Simulation summary

Compound, Space group, Functional, Remark, Total magnetic moment [μB per formula unit]
MgV2TaO6, R3, hybrid DFT (HSE06), another spin order may be lower, 5.0
RbKZrTe3, C2/m, r²SCAN+rVV10, -, 0.00
Ta24Os5Au3, C222, DFT (r2SCAN), -, 0.00
SrIrSi, P213, DFT (r2SCAN), -, 0.00
Cs2BiReO6, Fm-3m, DFT (r2SCAN), -, 0.00
CaLaCo3O7, P21, PBE+U, another spin order may be lower, 4.00
HgO, P63/mmc, r²SCAN+D4, -, 0.00
MgVSi2O6, P21/c, r²SCAN+U, -, 0.00